First-principles data

GaSb–AlAs$_{0.125}$Sb$_{0.875}$ heterointerface, pseudomorphic on GaSb(001)
functional: HSE06 with spin–orbit coupling
CBO (AlAs$_{0.125}$Sb$_{0.875}$ relative to GaSb): 0.406 eV
VBO (GaSb relative to AlAs$_{0.125}$Sb$_{0.875}$): 0.513 eV
theoretical energy gap of GaSb: 0.589 eV
theoretical energy gap of AlAs$_{0.125}$Sb$_{0.875}$: 1.508 eV

TlK$_{2}$Rb$_{3}$F$_{6}$ (C2/m)
functional: DFT-r2SCAN
energy above hull (E$_{hull}$): 13 meV/atom
E$_{coh}$: 3.65 eV/atom
density ρ: 4.29 g/cm^3
formation energy with SOC: -2.697 eV/atom

MgBa$_{2}$B$_{6}$O$_{12}$ (R$\bar{3}$), barium-on-magnesium antisite ($\mathrm{Ba_{Mg}}$)
functional: DD-RSH-CAM
transition level (0/2-) above E$_{v}$: 8.28 eV
transition level (0/2-) below E$_{c}$: 1.20 eV
transition level (2-/4-) above E$_{v}$: 8.86 eV
transition level (2-/4-) below E$_{c}$: 0.61 eV

ZnMo$_{4}$GeC$_{2}$ (P$\bar{6}$m2)
functional: HSEsol
density of electronic states g(E) within roughly 0.2 eV on either side of the Fermi level: 0.374 states/eV per atom

Rh3Cu (P-6m2)
functional: DFT-PBEsol
E$_{f}$: 0.08 eV/atom

Ga$_{3}$BP$_{3}$Sb (Amm2)
functional: AM05
V/N: 19.5 Å³/atom

Pd$_{2}$La$_{2}$Si (Immm)
functional: DFT-HSE06
remark: doubtful: the average over energy may be far from the value at the Fermi level itself, and can even change the other way
density of electronic states g(E) within roughly 0.2 eV on either side of the Fermi level: 0.282 states/eV per atom

Ga$_{6}$V$_{10}$N (P$\bar{3}$1m)
functional: DFT-r2SCAN
vanadium 3d occupation number per atom: 3.9
band center ε_3d − E$_{F}$ of occupied V states: -1.62 eV
gallium 4s occupation number per atom: 1.1
band center ε_4s − E$_{F}$ of occupied Ga states: -7.01 eV
gallium 4p occupation number per atom: 2.5
band center ε_4p − E$_{F}$ of occupied Ga states: -2.89 eV

PbCa$_{2}$GeTe$_{4}$ (Pm)
functional: r2SCAN+rVV10
E$_{f}$: -1.07 eV/atom

FeCaBaF$_{7}$ (P2/c)
functional: r2SCAN+U
mean onsite force constant of the barium atoms: 87 N/m
mean onsite force constant of the calcium atoms: 140 N/m
mean onsite force constant of the iron atoms: 362 N/m
mean onsite force constant of the fluorine atoms: 103 N/m

PtLa$_{2}$CaO$_{6}$ (P2$_{1}$/c)
functional: DFT-r2SCAN
theoretical VBM–CBM gap: 2.75 eV

PaCa$_{2}$Na$_{3}$Se$_{6}$ (C2/m)
functional: r2SCAN+rVV10 shifted to the HSE06 gap
refractive index along c* at a wavelength of 589 nm: 2.35
refractive index at 589 nm for light polarized along b: 2.43
a-axis refractive index at 589 nm: 2.44